With PBEsol+DMFT, we obtain for W₄V₂C₃N₃ [P3m1] an electronic specific heat coefficient C_el/T of 7.72 mJ/(mol K²).

Calculations on RuCuO₄ [I4₁/a] with r²SCAN+rVV10 yield an energy above the ground-state hull of 163 meV atom⁻¹, an atomization energy per atom of 4.47 eV atom⁻¹, a N(E_F) of 0.33 per eV per atom, a bare Sommerfeld coefficient of 4.68 mJ/(mol K²) and a D_calc of 5.65 g/cm^3.

Calculations on niobium gallium carbide MAX phase (Nb2GaC) with PBEsol+DMFT yield an electronic specific heat coefficient C_el/T of 4.536 mJ/(mol K²).

With PBEsol+DMFT, we obtain for a 2D sheet of MoSnSe₄ [Cm] (1L) an electronic specific heat coefficient C_el/T of 5.262 mJ/(mol K²).

Calculations on BaAg2ZnSn [Imm2] with DFT-r2SCAN yield an energy above the ground-state hull of 62 meV atom⁻¹, an atomization energy per atom of 2.82 eV atom⁻¹, a N(E_F) of 0.32 per eV per atom, a bare Sommerfeld coefficient of 3.80 mJ/(mol K²), a D_calc of 7.17 g/cm^3 and a formation energy per atom including spin-orbit coupling of -0.319 eV atom⁻¹.

With PBEsol+DMFT, we obtain for Zn₃Rh₆NbHf₂ [Immm] (uniaxial strain ∥ [010]: -2.25%, transverse dimensions constant) an electronic specific heat coefficient C_el/T of 11.18 mJ/(mol K²).

With DFT-r2SCAN, we obtain for trigonal BaSi2 [P-3m1] an energy above the ground-state hull of 31 meV atom⁻¹, an atomization energy per atom of 4.22 eV atom⁻¹, a N(E_F) of 0.28 per eV per atom, a bare Sommerfeld coefficient of 1.95 mJ/(mol K²) and a D_calc of 4.20 g/cm^3. Experimentally, it has a density of 4.26 g/cm³ (high-pressure form, EuGe2 type).

With DFT-r2SCAN, we obtain for YAB (YAB) (YAl3(BO3)4) an isochoric heat capacity C_V at T = 50 K of 18 J/(mol K), an isochoric heat capacity C_V at T = 100 K of 78 J/(mol K), an isochoric heat capacity C_V at T = 200 K of 204 J/(mol K), an isochoric heat capacity C_V at T = 298 K of 290 J/(mol K), an isochoric heat capacity C_V at T = 600 K of 412 J/(mol K) and an isochoric heat capacity C_V at T = 1000 K of 462 J/(mol K). In experiments on it, the heat capacity is 274 J/(mol K) (single crystal, 298 K).